[PBEsol with spin–orbit coupling] CsCl-type YTl (space group Pm-3m): unscreened plasma frequency = 3.7 eV, rms Fermi velocity = 0.41 ×10⁶ m/s, logarithmic average phonon frequency ω_log = 7.4 meV, Allen–Dynes root-mean-square phonon frequency ω_2 = 10 meV, λ⟨(ħω)²⟩ = 32 meV², phonon energy at 50% of the integrated e-ph coupling strength λ = 7.2 meV